| formula | symmetry | theory | absorption of a small sphere in water (400 to 700 nm) [μm²/μm³] | absorption of a small sphere in water (700 to 1350 nm) [μm²/μm³] |
|---|---|---|---|---|
| Sr2Pd6GaSn | C2/m, monoclinic | r²SCAN | 19 | 7.7 |
| Y2PtZn | P21/m, monoclinic | r²SCAN | 29 | 5.3 |
| SrNi2Ge2 | I4/mmm, tetragonal | r²SCAN | 22 | 11 |
| Mg2Ga5 | I4/mmm, tetragonal | r²SCAN | 6.6 | 2.8 |
| SrPtGa3 | Cmcm, orthorhombic | r²SCAN | 19 | 5.0 |
| La2Ir5P3 | Ibam, orthorhombic | r²SCAN | 15 | 5.3 |
| SrPd2In3 | Cmcm, orthorhombic | r²SCAN | 21 | 6.1 |
| Heusler Ni2FeAl | - | r²SCAN | 14 | 9.1 |
| YbCuAl | P-62m, hexagonal | r²SCAN | 21 | 5.3 |
| LaTeS | P4/nmm, tetragonal | r2SCAN+rVV10 | 25 | 6.2 |
| CaYS2 | P4/mmm | r²SCAN | 20 | 35 |
| SrLa3Pt8 | R3m, rhombohedral | r²SCAN | 14 | 4.4 |
| Sr2CoAsN | P4/mmm, tetragonal | r²SCAN | 15 | 9.1 |
| TiTa4W3 | Pmmm | r²SCAN | 14 | 4.6 |
| Pd5Pt4In4 | I4/m | r²SCAN | 21 | 4.9 |
| Sr2LaPt9 | R-3m, rhombohedral | r²SCAN | 15 | 4.1 |